Simulation summary

Within CHGNet 0.3.0 (machine-learned potential), LaCoAl4 (Pmma) is found to have a cell volume of 220.4 Å³ and a number of formula units Z of 2.
HfZrTiO6 (Imm2) was studied in MACE-MPA-0 (machine-learned potential), where its cell volume (18 atoms) equals 190.8 Å³ and its volume per atom equals 10.60 Å³.